{"compound": "RbKSiSe₃", "space_group": "No. 12", "method": "r2SCAN+rVV10", "formation energy [eV per atom]": -1.1}
{"compound": "MgNi₂Zn", "space_group": "No. 139", "method": "r2SCAN", "absorption of a small sphere in water (400 to 700 nm) [μm²/μm³]": 24, "absorption of a small sphere in water (700 to 1350 nm) [μm²/μm³]": 5.1}
{"compound": "alpha-Bi2O3", "space_group": "P21/c", "system": "-0.8% biaxial strain in the (001) plane", "method": "r2SCAN", "lowest optical phonon at the zone centre (negative if imaginary) [cm⁻¹]": 38.74, "mean electronic relative permittivity": 5.985, "long-wavelength refractive index (mean over directions)": 2.446, "experiment": "unstrained Bi2O3 (α (bismite), P21/c): refractive index 2.42 (at 589 nm)"}
{"compound": "NiAs-type IrSb", "method": "TM", "volume [Å³ per atom]": 19}
{"compound": "ScNi4In", "space_group": "F-43m", "system": "(100) surface, no spin", "method": "r2SCAN", "surface energy [J/m²]": 1.9}
{"compound": "YFeCrO5", "space_group": "P21/c", "method": "r2SCAN+U shifted to the HSE06 gap", "refractive index at 589 nm (along b)": 2.31, "refractive index at 589 nm (at 27° from a)": 2.40, "refractive index at 589 nm (at 27° from c)": 2.53}
{"compound": "UTi₃S₈", "space_group": "No. 12", "method": "r2SCAN+rVV10", "net magnetic moment [μB per atom]": 0.2}
{"compound": "GdYO2Cl2", "space_group": "P4mm", "method": "r2SCAN", "formation energy [eV per atom]": -3.4}
{"compound": "AuAgCl6", "space_group": "P312", "system": "at 1 GPa", "method": "PBEsol", "volume [Å³ per atom]": 22}
{"compound": "RuB₂(110) [Pmmn]/Sb₂Se₃(101) [Pnma] stack", "method": "r2SCAN+rVV10", "shortest distance across [Å]": 1.94, "interface dipole [eV]": 0.04}
{"compound": "melt-quenched amorphous O₀.₆₃₆₄La₀.₁₈₁₈Hf₀.₁₈₁₈", "system": "Ru_Hf center, mean over sites", "method": "HSE06", "remark": "this method failed its lab check; a learned potential made the glass", "transition level above valence band (-1/-2) [eV]": 3.39, "transition level below conduction band (-1/-2) [eV]": 1.94}
{"compound": "KSiO2H", "space_group": "Cmcm", "system": "on the lattice of KCO2H", "method": "GW (G0W0@r2SCAN)", "computed band gap [eV]": 4.2}
{"compound": "D019 Fe3Ge", "space_group": "P63/mmc", "method": "r2SCAN", "nearest neighbours (Fe–Fe) [Å]": 2.50, "nearest neighbours (Fe–Ge) [Å]": 2.59}
{"compound": "HfMoAl₆", "space_group": "No. 123", "method": "r2SCAN", "resistivity times mean free path along worst axis [×10⁻¹⁶ Ω m²]": 36.5}
{"compound": "La₃BiPd₄O₁₀", "space_group": "No. 6", "method": "Meep, on r2SCAN with the gap of HSE06", "wire-grid extinction ratio at 193 nm [dB]": 39.2, "wire-grid transmittance at 193 nm [%]": 26}
{"compound": "La₅Co₂In", "space_group": "No. 71", "method": "r2SCAN", "absorption of a small sphere in water (400 to 700 nm) [μm²/μm³]": 16, "absorption of a small sphere in water (700 to 1350 nm) [μm²/μm³]": 4.9}